crystal & space group & system & theory & remark & result \\
\hline
2H delafossite AgAlO₂ & - & - & DFT-r2SCAN & - & heat of formation -2.18 eV/atom \\
platinum(001) on top of Zr-terminated strontium zirconate (101) (orthorhombic perovskite structure) & - & - & r²SCAN+rVV10 & this method failed a lab check: a work of adhesion's change between two substrates & interfacial cleavage energy 1.73 J m⁻²; adhesion work (no more than twice the surface energy of the metal) 1.73 J m⁻²; wetting angle 108 degrees \\
Li₃CoMn₂O₆ & C2 & - & r²SCAN+U & - & electron density-of-states effective mass 8.8 m_e; conduction-band effective DOS at 300 K 6.6e+20 cm⁻³; CB1–CB2 separation within the CBM spin channel 0.20 eV; hole mass 7.3 m_e; mdh* 14 m_e; Nv at 300 K 1.3e+21 cm⁻³ \\
TaRh₂Pt₆ & P4₂/mnm & - & DFT-r2SCAN & - & intensity reflection coefficient at 450 nm 63 %; intensity reflection coefficient at 550 nm 60 %; intensity reflection coefficient at 633 nm 65 %; intensity reflection coefficient at 650 nm 66 % \\
YFe₁₀Ge₂ & Immm & compare: mixture & LDA against the same mixture & - & ΔE_LDA vs. competing-phase mixture 8 meV/atom \\
Si2N3H & Cmc21 & - & DFT-HSE06 & - & computed lowest direct bandgap 6.77 eV; computed band gap including spin-orbit coupling 6.58 eV \\
Fm-3m Th(110) on P63mc CdSe(11-20) & - & - & r²SCAN+rVV10 & - & shortest film–substrate distance 2.94 Å; interface dipole -1.26 eV \\
Co₂FeSbO₆ & R3 & - & r²SCAN+U & - & V/N 10.8 Å³/atom \\
Sr4Ta2O9 & P-3c1 & at 300 K & DFT-r2SCAN & - & third-order force as a percentage of the second-order force for classical thermal displacements 16; % of heat-carrying phonon scattering from 4ph processes 6; coherences' conductivity κC as a percentage of total lattice thermal conductivity 24 \\
MnPuO₄ & Cmmm & - & r²SCAN+U & - & magnitude of the Mn spin magnetic moment with spin-orbit coupling 3.53 μB; magnitude of the Pu spin magnetic moment with spin-orbit coupling 2.54 μB; magnitude of the O spin magnetic moment with spin-orbit coupling 0.11 μB; total ms (with SOC) 6.87 μB per formula unit \\
Cu₄Au₅In & P4/mmm & - & DFT-r2SCAN & - & L* value 86; CIELAB a* (+ red, − green) 2; CIELAB b* (+ yellow, − blue) 12; chroma C* 12 \\
ordered MgSe₀.₅Te₀.₅ & I-42d & at 3 GPa & DFT-r2SCAN & - & (V − V0)/V0 -5.886 % \\
Mg4IrRh3 & R-3m & - & DFT-PBEsol & without LO-TO splitting & highest Γ-point phonon frequency 327 1/cm \\
BiAsTe₃ & P2₁/m & - & r²SCAN with spin–orbit coupling & The undoped crystal's own electrons and holes change the coefficient by 10 μV/K or more up to 10¹⁸ per cm³ at 300 K, up to 10²⁰ at 600 K and up to 10²⁰ at 900 K, and the second set's often at heavier doping and lower temperature too. Those values, of which some even have their sign reversed, hang on the gap, and on giving electrons and holes the same relaxation time. r2SCAN usually makes a gap too narrow. HSE06 gives these bands a gap of 0.40 eV & intrinsic carrier concentration ni at T = 300 K 1.8e+17 cm⁻³; intrinsic carrier concentration ni at T = 600 K 9.3e+18 cm⁻³; intrinsic carrier concentration ni at T = 900 K 4.6e+19 cm⁻³ \\
CuZnAl₂ & R-3m & - & DFT-r2SCAN & - & Fermi-level DOS projected onto Cu 3d orbitals (per eV per Cu atom) 0.085; Fermi-level DOS projected onto Zn 3d orbitals (per eV per Zn atom) 0.010; Fermi-level DOS projected onto Al 3p orbitals (per eV per Al atom) 0.21 \\
Ag₂HgGeS₄ & I-42m & substitutional Sb impurity at the Ge site (Sb_Ge), in the growth that favours it most & r²SCAN with HSE06 band edges & - & E_form (EF at midgap) 0.40 eV \\